Calculated properties

compound  symmetry  case  measured  functional  remark  result
Fe2SbBr8  C2/m  -  -  r²SCAN+U+rVV10  -  CBM effective mass 5.60 m0
NbCoRh2  #123  -  -  r2SCAN  -  average volume per atom 14 Å3/atom
Ba3Sr2Ca4Mg3Si6O24  #143  -  -  r2SCAN  -  computed band-gap energy 5.9 eV
K2NiBr5  #123  -  -  r2SCAN  -  mean Ni spin moment together with the spin it induces in its surroundings 0.82 μ_B
Ca2Ag2GaSn3  Cm  at 0.5 GPa  -  r2SCAN  -  average volume per atom 24 Å3/atom
Mg5Ga6(151) slab  #65  -  -  r2SCAN  -  work function φ 3.9 eV
(NH4)2CrCl5·H2O  #62  -  -  r²SCAN+U+rVV10  -  O 2p orbital occupancy per atom 5.0; centre of gravity of the occupied O 2p states with respect to the top of the valence band -5.32 eV; Cl 3p orbital occupancy per atom 5.6; centre of gravity of the occupied Cl 3p states with respect to the top of the valence band -1.54 eV
PdAu6In2  #12  -  -  r2SCAN  -  zz component of the Pd electric-field-gradient tensor in its principal axis system -5.54 ×10²¹ V/m²; Pd quadrupolar asymmetry parameter ηQ 0.03; Pd quadrupolar coupling constant CQ (absolute value) 88.4 MHz; highest zero-field quadrupole resonance frequency of the Pd nuclei 26.5 MHz; zz component of the In electric-field-gradient tensor in its principal axis system -2.04 ×10²¹ V/m²; In quadrupolar asymmetry parameter ηQ 0.41
CaNiO3  #194  -  -  r²SCAN+U shifted to the HSE06 gap  -  refractive index in the long-wavelength limit 2.47; electronic dielectric constant 6.11; real part of the complex refractive index at 589 nm 2.68; birefringence Δn at long wavelengths 0.241; Δn at 589 nm 0.284; constringence 8.5
B2 cesium chloride  -  lattice parameters and atomic positions from r2SCAN+rVV10  band gap 8.2 eV  QSGW  -  computed direct band gap 9.45 eV
Mo3W3Si2  #155  (0001)-plane biaxial strain: -1%  -  HSEsol+SOC  doubtful  density of states N(E) averaged over approximately EF ± 0.2 eV 0.317 states/eV per atom
PuI2Cl  #71  -  -  r²SCAN+rVV10  -  average volume per atom 40 Å3/atom
Pd4AuSn  #12  -  -  r2SCAN  -  PDOS(EF) of palladium 4d orbitals per eV per atom of Pd 0.36; PDOS(EF) of gold 5d orbitals per eV per atom of Au 0.15; PDOS(EF) of tin 5s orbitals per eV per atom of Sn 0.12; PDOS(EF) of tin 5p orbitals per eV per atom of Sn 0.37
Cs2Te3  #36  N_Te defect, Wyckoff position 4a at (0, 0.28, 0.65), chemical potentials most favourable to the defect  -  r²SCAN+rVV10 with HSE06 band edges  -  defect formation enthalpy with the Fermi energy at midgap 3.89 eV
barium bismuth oxyborate  #11  -  -  r2SCAN  -  zz component of the Ba electric-field-gradient tensor in its principal axis system 6.81 ×10²¹ V/m²; Ba quadrupolar asymmetry parameter ηQ 0.45; Ba quadrupolar coupling constant CQ (absolute value) 38.9 MHz; highest zero-field quadrupole resonance frequency of the Ba nuclei 20.1 MHz; zz component of the Bi electric-field-gradient tensor in its principal axis system -53.5 ×10²¹ V/m²; Bi quadrupolar asymmetry parameter ηQ 0.53
ZnIn2SeS3(001) slab  #10  outermost layer Se, subsurface S, from the bulk band edges  -  HSE06  -  E_vac − E_CBM 4.8 eV